Computed values

Compound & Space group & Case & Method & Remark & Result \\
\hline
rhombohedral CIN & R3m, #160 & at a pressure of 2 GPa & r²SCAN+D3(BJ)-ATM+SOC & doubtful & hole mass (harmonic mean over directions) 1.203 m_e \\
trigonal ordered In$_{0.25}$Ga$_{0.5}$Al$_{0.25}$Sb & P3m1, #156 & - & r²SCAN & - & lowest optical phonon at the zone centre (negative if imaginary) 32.79 cm⁻¹ \\